DFT results

- tetragonal AgInS2 (110) on a cubic InSb (110) substrate: r2SCAN+rVV10 work of separation per unit area 0.568 J/m², minimum interfacial distance 2.54 angstrom, dipole potential step across the interface 0.537 eV
- CO2 (space group Cc): TM ΔE_f -0.8 eV/atom
- Ba2MnHfSe5 (space group Cmc21): r2SCAN+rVV10 shifted to the HSE06 gap long-wavelength refractive index 2.58, high-frequency dielectric constant ε_∞ 6.64, index of refraction n for 589 nm light 2.84, long-wavelength birefringence 0.174, optical anisotropy Δn (589 nm) 0.225, direct optical absorption onset E_onset at 1 μm⁻¹ 1.82 eV
- monoclinic ordered Mg0.5Zn1.5Rh (010) surface (space group P2_1/m, #11), slab thickness = 8.1 Å: HSE density of electronic states g(E) within roughly 0.2 eV on either side of the Fermi level 0.278 states/eV per atom
- monoclinic BeI2O6 (space group C2/c, #15): r2SCAN+rVV10 5p orbital population per I atom (occupied states) 2.3, mean energy of the filled iodine 5p states measured from the valence band edge -5.00 eV, 2p orbital population per O atom (occupied states) 4.9, mean energy of the filled oxygen 2p states measured from the valence band edge -2.31 eV
- orthorhombic PbSe (space group Cmcm, #63), missing Se atom (v_Se): r2SCAN+rVV10 with HSE06 band edges (remark: further charges may be stable) ZPL for capture of a valence-band hole (initial charge state 0) 0.84 eV, Franck–Condon relaxation energy on hole trapping by the 0 charge state 0.29 eV, average phonon energy for hole capture in charge state 0 11 meV, lower bound on the HR factor for hole capture at charge 0 26.5, classical nonradiative hole-trapping barrier (defect charge 0 before capture) 0.26 eV, E_em (radiative h⁺ capture, initial charge 0) 0.55 eV
- triclinic GaAgP2Se5S (space group P1, #1): SevenNet-0+D3(BJ) (machine-learned potential) lowest zone-centre optic mode frequency (negative when imaginary) 25.93 cm-1
- tetragonal Sr8P5F (space group I-4, #82): HSE06 with spin–orbit coupling Seebeck coefficient along a at zero doping and T = 900 K -116 uV/K, intrinsic Seebeck coefficient along the c axis at 900 K -744 uV/K
- monoclinic RhCdF5 (space group C2/c, #15): r2SCAN with spin–orbit coupling Δ_SO 0.15 eV, spin-orbit-induced spin splitting in the valence band 0.00 meV, VB spin-splitting coefficient α 0.00 eV Å, conduction band spin-splitting energy 0.00 meV, coefficient α of the linear-in-k spin splitting in the conduction band 0.00 eV Å
- LiZn2V3O8 (space group C2/c): r2SCAN+U electron effective mass 3.40 mₑ
- rhombohedral HoRbS2 (space group R-3m, #166): r2SCAN+rVV10 C11 97.9 GPa, C12 26.1 GPa, C13 28.5 GPa, C33 89.8 GPa, C44 31.4 GPa, C14 12.0 GPa
- hexagonal Ir3Zr5H (space group P6_3/mcm, #193): r²SCAN magnetic moment per atom 0.0 μ_B/atom